| Compound | Symmetry | Theory | Remark | Result |
|---|---|---|---|---|
| orthorhombic CaCuIn | Pnma, orthorhombic | r2SCAN meta-GGA | - | cell volume (12 atoms) 264.7 Å³; volume per atom 22.06 Å³ |
| triclinic C26H10N4S4 | P-1, triclinic | r2SCAN+D3(BJ) | - | cell volume (44 atoms) 511.9 Å³ |
| purple plague (AuAl2) | - | EAM (force field) | - | cell volume 238.5 Å³; number of atoms in the cell 12 |
| monoclinic InGa2AlO6 | C2/c, monoclinic | r2SCAN+rVV10 | - | cell volume 437.2 Å³; number of formula units Z 4 |
| tetragonal V3Si | P4/mmm, tetragonal | DFT-LDA | - | cell volume 49.72 Å³; number of atoms in the cell 4 |
| trigonal S | P3_121, trigonal | SevenNet-l3i5 (machine-learned potential) | doubtful: it relaxed to a cell whose proportions differ from the given one's by over 8% | cell volume (3 atoms) 94.67 Å³; volume per atom 31.56 Å³ |
| monoclinic Sc6In2GaS3 | C2/m, monoclinic | OFR2 | - | cell volume (Z = 2) 478.2 Å³ |
| EuIrZn2 | Cmcm | r2SCAN meta-GGA | - | cell volume 312.0 Å³; number of formula units Z 4; volume per atom 19.50 Å³ |
| orthorhombic Ti3NbSi8 | Amm2, orthorhombic | DFT-LDA | - | cell volume (24 atoms) 330.8 Å³; volume per atom 13.78 Å³ |
| Cu2Se | C2/m | r2SCAN+rVV10 | - | cell volume (Z = 4) 197.3 Å³; volume per atom 16.44 Å³ |
| monoclinic Al3BN4 | Cm, monoclinic | PBE+D3(BJ) | - | cell volume (16 atoms) 148.1 Å³ |
| trigonal Co2As2O7 | P-31m, trigonal | r2SCAN+U | - | cell volume (Z = 1) 149.1 Å³ |
| rhombohedral Ti3Mo3SnGe | R3, rhombohedral | PET-MAD-S 1.6 (machine-learned potential) | - | cell volume (hexagonal axes) 383.4 Å³; number of atoms in the cell 24; volume per atom 15.97 Å³ |
| monoclinic Zn4SeS2Te | Cm, monoclinic | r2SCAN meta-GGA | - | cell volume 360.3 Å³; number of atoms in the cell 16 |
| CdZnS2 | P-4m2 | DFT (PBE) | - | cell volume 91.74 Å³; number of formula units Z 1 |
| monoclinic K2SnI2Br2 | C2/m, monoclinic | r2SCAN+rVV10 | - | cell volume 550.8 Å³; number of atoms in the cell 14 |